formula; space group; functional; unit cell volume [Å³]; number of atoms in the cell
GeTeZr2; P63/mmc, hexagonal; r²SCAN; 181.5; 8